First-principles data

## Pd₃Se₂ (C2/c)
r²SCAN results
mean Bader charge (Pd): 0.10 e
mean Bader charge (Se): -0.16 e

## rhombohedral GeTe, Cl atom occupying a Te lattice site
r2SCAN+rVV10 with HSE06 band edges results
remark: further charges may be stable
transition level above valence band (+1/0): 0.72 eV
transition level below conduction band (+1/0): 0.00 eV

## Fe₂Pt₇ (P-31m), uniaxial [0001] strain of +1.5%, laterally clamped
MEAM (force field) results
energy relative to the unstrained cell: 3.661 meV/atom
uniaxial stress, positive in tension: 5.307 GPa

## LaLuO₃ (R-3), n-type carriers
HSE06+SOC results
Seebeck coefficient at 900 K (doping 1e+18 per cm³): -631 μV/K
Seebeck coefficient at 900 K (doping 1e+19 per cm³): -435 μV/K
Seebeck coefficient at 900 K (doping 1e+20 per cm³): -253 μV/K
Seebeck coefficient at 900 K (doping 1e+21 per cm³): -133 μV/K